Computed values

With r²SCAN, we obtain for TbNbRu2 (P4/mmm) a unit cell volume (4 atoms) of 70.52 Å³ and a volume per atom of 17.63 Å³.

Calculations on calcium yttrium oxide (Ca2Y2O5) (P-1, no. 2) with r²SCAN yield a unit cell volume of 275.9 Å³ and a number of atoms in the cell of 18.